Simulation summary

| formula | space group | case | method | Os IS (vs. 189Ir source) [mm/s] |
|---|---|---|---|---|
| OsC<sub>3</sub>O<sub>3</sub>I<sub>2</sub> | C2/m | 189Os Mössbauer parameters | r²SCAN+rVV10 | 0.04 |
| Y<sub>4</sub>OsBr<sub>4</sub> | C2/c | 189Os Mössbauer parameters | r²SCAN+rVV10 | -1.47 |
| K<sub>3</sub>Sr<sub>2</sub>OsO<sub>6</sub> | C2/m | 189Os Mössbauer parameters | DFT-r2SCAN | 0.22 |
| NaHg<sub>2</sub>OsO<sub>4</sub> | I-4m2 | 189Os Mössbauer parameters | r²SCAN+rVV10 | -2.53 |
| AuOsBr<sub>6</sub> | C2/m | 189Os Mössbauer parameters | r²SCAN+rVV10 | 1.00 |